r2SCAN+rVV10 gives SnCeCl6 in P-31c a theoretical density of 3.37 g/cc, an energy relative to the most stable decomposition products of 115 meV atom⁻¹ and a cohesive energy of the solid of 3.82 eV/atom.

r²SCAN predicts that SnMgK2 in Cmcm has a theoretical density of 2.35 g/cc, an energy relative to the most stable decomposition products of -36 meV atom⁻¹ and a cohesive energy of the solid of 1.92 eV/atom.